Calculated properties

At the DFT-r2SCAN level, Ta3WIr4 [Pmmm] shows a permittivity at 633 nm (ε1) of 10 and a permittivity at 633 nm (ε2) of 16.

According to DFT-r2SCAN, PrPd2Ge [No. 62] has a permittivity at 633 nm (ε1) of -0.21 and a permittivity at 633 nm (ε2) of 23.

At the DFT-r2SCAN level, RuPt7 [No. 225] shows a permittivity at 633 nm (ε1) of -27 and a permittivity at 633 nm (ε2) of 25.

According to DFT-r2SCAN, La4CoBi [No. 15] has a permittivity at 633 nm (ε1) of 2.3 and a permittivity at 633 nm (ε2) of 19.